Within DFT (r2SCAN), YZrMnB6 (yttrium zirconium manganese boride) (space group No. 55) is found to have a volume of the unit cell (36 atoms) of 352.1 Å³. Within hybrid DFT (HSE06), the Ti-Ir compound TiIr4 (space group No. 87) is found to have a unit cell volume (Z = 2) of 141.7 Å³.